| Compound | Symmetry | System | Functional | Remark | Result |
|---|---|---|---|---|---|
| Ba3Sn2O7 | I4/mmm | (001) surface | the study of adsorption in HSE06 (starting from r2SCAN's structures) | at this coverage | energy of hydrogen adsorption with the Heyd–Scuseria–Ernzerhof (HSE06) functional 0.78 eV |
| Mo3CoB3 | Cmcm | (130) surface | the study of adsorption in HSE06 (starting from r2SCAN's structures) | - | energy of hydrogen adsorption with the Heyd–Scuseria–Ernzerhof (HSE06) functional -0.95 eV |
| TaIrSi | Pnma | (210) surface | the study of adsorption in HSE06 (starting from r2SCAN's structures) | - | energy of hydrogen adsorption with the Heyd–Scuseria–Ernzerhof (HSE06) functional -0.794 eV |
| PtAg6 | R-3m | (11-20) surface | the study of adsorption in HSE06 (starting from r2SCAN's structures) | - | energy of hydrogen adsorption with the Heyd–Scuseria–Ernzerhof (HSE06) functional -0.424 eV; adsorption energy E$_{ads}$ of CO calculated with the HSE06 hybrid functional -1.58 eV; HSE06 adsorption energy difference E$_{ads}$(H) − E$_{ads}$(CO) 1.15 eV |